Calculations on Fr2CuCl5 (space group P4/mmm) (-1.5% biaxial strain in the (001) plane) with r2SCAN (remark: doubtful: the k-mesh, or the interpolation on it, may be too coarse) yield a net magnetization of 0.14 μB/atom. With r2SCAN+U, we obtain for CaFeSn(PO4)3 (space group R3c) an electric field gradient V_zz at Ca of -5.00 ×10²¹ V/m², a η of the EFG at Ca of 0.00, a Ca quadrupolar coupling constant C_Q (absolute value) of 4.93 MHz, a highest NQR transition frequency for Ca of 1.06 MHz, an electric field gradient V_zz at Fe of 0.58 ×10²¹ V/m² and a η of the EFG at Fe of 0.00. With r2SCAN with HSE06 band edges, we obtain for S on F's site in ZnPtF6 (space group R-3) a PL FWHM (300 K, hole capture, initial charge -1) of 0.44 eV. Calculations on Ba5As2O2 (space group Ima2) with HSE06 + spin-orbit coupling yield an intrinsic a-axis conductivity per unit relaxation time (σ_a/τ) at T = 900 K of 0.00021 ×10¹⁸ per Ω m s, a relaxation-time-normalized electrical conductivity of the undoped crystal parallel to the b axis at 900 K of 0.00014 ×10¹⁸ per Ω m s and a c-axis electrical conductivity per relaxation time σ/τ of the undoped material at 900 K of 0.00018 ×10¹⁸ per Ω m s. Calculations on FrGdMnSe3 (space group Cmcm) with r2SCAN+rVV10 shifted to the HSE06 gap yield a refractive index extrapolated to infinite wavelength of 2.27, an ε_inf of 5.15, an index of refraction at 589 nm of 2.41, a birefringence in the long-wavelength limit of 0.161, a 589 nm birefringence of 0.230 and an Abbe number of 11. Calculations on Sr₈P₅Br (space group I4̄, tetragonal) with r2SCAN+rVV10 shifted to the HSE06 gap yield a refractive index extrapolated to infinite wavelength of 2.63, an ε_inf of 6.92, an index of refraction at 589 nm of 3.07, a birefringence in the long-wavelength limit of 0.042, a 589 nm birefringence of 0.112 and an E_onset (direct absorption, α = 1/μm) of 2.32 eV. Calculations on MgPdZnGa2 (space group P21/m) with r2SCAN yield a calculated band-gap energy of 0.00 eV. Calculations on TiRuO₄ (space group Cmmm, orthorhombic) with r2SCAN yield an elastic stiffness constant C11 of 524 GPa, an elastic stiffness constant C12 of 34.3 GPa, an elastic stiffness constant C13 of 162 GPa, an elastic stiffness constant C22 of 471 GPa, an elastic stiffness constant C23 of 208 GPa and an elastic stiffness constant C33 of 495 GPa.